Na3La5Cl18 in P-6 | r2SCAN+rVV10 | electron effective mass m$_{n}$* (density of states) 16 m₀ | effective DOS N$_{c}$ (T = 300 K) 1.7e+21 cm⁻³ | energy separation between the two lowest conduction bands 0.02 eV | valence-band hole effective mass 8.1 m₀ | valence-band density-of-states effective mass 11 m₀ | VB effective density of states at 300 K 8.9e+20 cm⁻³
β-Si$_{3}$N$_{4}$, Ge$_\text{Si}$-Mg$_\text{Si}$ complex | hybrid DFT (HSE06) (remark: Ge_Si–Mg_Si(-2) is lower with its parts further apart) | pairing energy (positive means attraction) for Ge$_\text{Si}$[0] + Mg$_\text{Si}$[−2] → (Ge$_\text{Si}$–Mg$_\text{Si}$)[−2] -0.10 eV
Zr3TiS8 in R-3m | HSE06 + SOC | intrinsic Seebeck coefficient at 900 K with DOS scattering -299 uV/K
ZnAs in P$\bar{1}$ | DFT (r2SCAN) | ε′(633 nm) 16 | imaginary part of the dielectric function at 633 nm 9.9
Fe$_{5}$B$_{2}$ in C2/c | DFT-PBEsol | isotropic aggregate V$_{P}$ 7.001 km/s | v$_{t}$ (polycrystal) 3.814 km/s | θ$_{D}$ from elastic constants 603.6 K
CaLaAl$_{3}$O$_{7}$ in Cmm2 | DFT (r2SCAN) | Ca a-axis RMS displacement at 298 K 0.079 Å | rms displacement of Ca along the b axis at 298 K 0.126 Å | Ca c-axis RMS displacement at 298 K 0.089 Å | La a-axis RMS displacement at 298 K 0.089 Å | rms displacement of La along the b axis at 298 K 0.065 Å | La c-axis RMS displacement at 298 K 0.073 Å
Cr$_{2}$AlC in R$\bar{3}$m | DFT (r2SCAN) | number of electrons in occupied 3d states per Cr atom 5.0 | chromium 3d band centre (filled states only, Fermi level at zero) -2.65 eV | number of electrons in occupied 3p states per Al atom 2.2 | aluminum 3p band centre (filled states only, Fermi level at zero) -3.54 eV | number of electrons in occupied 2p states per C atom 3.3 | carbon 2p band centre (filled states only, Fermi level at zero) -4.78 eV
ZrMnNiAl$_{5}$ in I4mm | DFT (r2SCAN) | D$_{calc}$ 4.70 g/cc